Calculations on MoP₂ (molybdenum diphosphide) [C2/m, #12] with HSE06 hybrid DFT yield a cell volume V (12 atoms) of 171.3 Å³.
With DFT (PBEsol), we obtain for ZnPtTaZr [P4mm, #99] a conventional cell volume (Z = 1) of 67.90 Å³.
With DFT (PBE), we obtain for LuBa₂SbO₆ [Fm3̄m, #225] a unit cell volume (Z = 4) of 601.6 Å³.
Calculations on B11 TiAu [P4/nmm] with DFT (PBEsol) yield a volume of the conventional unit cell of 65.58 Å³, a number of formula units Z of 2 and a volume per atom of 16.40 Å³.